Computed values

Compound & Space group & Theory & Result \\
\hline
VLaSb3 & Pbcm, #57 & r2SCAN+rVV10 & La 5d PDOS per atom integrated over occupied states 2.2; occupied La 5d band center relative to the Fermi level -2.73 eV; La 4f PDOS per atom integrated over occupied states 0.2; occupied La 4f band center relative to the Fermi level -1.61 eV; V 3d PDOS per atom integrated over occupied states 4.0; occupied V 3d band center relative to the Fermi level -1.42 eV \\
Rb2NaZn2H5C4O14 & P21/c, #14 & r2SCAN+rVV10 & C 2p PDOS per atom integrated over occupied states 1.4; carbon 2p band centre (filled states only, valence band top at zero) -6.06 eV; O 2p PDOS per atom integrated over occupied states 4.9; oxygen 2p band centre (filled states only, valence band top at zero) -3.47 eV \\
Ag2Sr3Sb3 & Cmcm, #63 & r2SCAN+rVV10 & Ag 4d PDOS per atom integrated over occupied states 9.9; occupied Ag 4d band center relative to the Fermi level -5.08 eV; Sb 5s PDOS per atom integrated over occupied states 1.8; occupied Sb 5s band center relative to the Fermi level -9.30 eV; Sb 5p PDOS per atom integrated over occupied states 4.5; occupied Sb 5p band center relative to the Fermi level -2.30 eV \\
GaCu2Ba2F12 & P-1, #2 & DFT-r2SCAN & Ga 4p PDOS per atom integrated over occupied states 0.5; gallium 4p band centre (filled states only, valence band top at zero) -5.18 eV; F 2p PDOS per atom integrated over occupied states 5.7; fluorine 2p band centre (filled states only, valence band top at zero) -3.61 eV \\